DFT results

crystal	space group	case	functional	remark	result
monoclinic HfO2	P21/c	Ba-on-Hf substitution adjacent to a Ba-on-Hf substitution (Ba_Hf–Ba_Hf)	HSE06	Ba_Hf–Ba_Hf(-2) has rearranged away from the named sites	total magnetic moment in charge state -2 0 μB
GaN	-	Ga vacancy adjacent to a C-on-N substitution (V_Ga–C_N)	HSE06	C_N–v_Ga(0) can rearrange into a lower defect; C_N–v_Ga can rearrange into a lower defect	total magnetic moment in charge state 0 0 μB